Calculated properties

compound; space group; theory; result
TaGe; Pnma; DFT-r2SCAN; unit-cell volume (Z = 4) 132.5 Å³
K3AlTe3; P21/c; DFT-HSE06; "volume of the conventional unit cell 1110 Å³; number of atoms in the cell 28; volume per atom 39.66 Å³"